DFT results

According to GFN1-xTB (tight binding), monoclinic Ga8AlInAs2P8 (No. 5) has a cell volume V of 911.1 Å³ and a number of formula units Z of 2.